Al3IrRhNiZr3 in P-6
functional: r2SCAN
CIELAB lightness: 81
CIE 1976 a* coordinate: -5
b* value: 5
CIELAB chroma: 7

AuSb5 in C2/m
functional: r2SCAN+rVV10
CIELAB lightness: 94
CIE 1976 a* coordinate: 0.00
b* value: 1
CIELAB chroma: 1

AuCuTi2 in P4mm
functional: r2SCAN
CIELAB lightness: 82
CIE 1976 a* coordinate: -5
b* value: 12
CIELAB chroma: 13

IrV8Ta3 in R3m
functional: r2SCAN
CIELAB lightness: 83
CIE 1976 a* coordinate: -1
b* value: 3
CIELAB chroma: 4